First-principles data

EAM (force field) run on TiW5Cu2 (space group P-4m2, No. 115) finished: volume of the conventional unit cell = 126.5 Å³, number of atoms in the cell = 8
r2SCAN meta-GGA run on bismuth disulfide (space group C2/c, No. 15) finished: volume of the unit cell (Z = 8) = 608.1 Å³, volume per atom = 25.34 Å³
r2SCAN+rVV10 run on RbKS2 (space group P-62m, No. 189) finished: cell volume = 382.2 Å³, number of formula units Z = 3
r2SCAN meta-GGA run on CaMgZn2Se4 (space group Imm2, No. 44) finished: unit cell volume = 884.0 Å³, number of atoms in the cell = 32